DFT results

Within HSE06, a (110)-oriented surface of barium cobalt fluoride (BaCoF4) (Cc) (F-terminated, with Ba and F beneath, from the bulk band edges) is found to have an E_vac − E_VBM of 5.53 eV.
TiPd3In2 (P4/mmm) was studied in r2SCAN, where its width of the energy range where the principal components of Re ε differ in sign equals 0.28 eV and its absorptive part ε2 of the interband dielectric function averaged from 800 to 2500 nm equals 34.
AlNbO4 (Pnc2) was studied in HSE06, where its computed energy band gap equals 4.65 eV.
Within r2SCAN, a (110)-oriented surface of zinc palladium platinum oxide (ZnPdPt2O6) (Cmmm) (terminated by half a layer of ZnPt, with 2 O beneath, from the bulk band edges) is found to have a conduction band minimum below the vacuum level of 4.20 eV.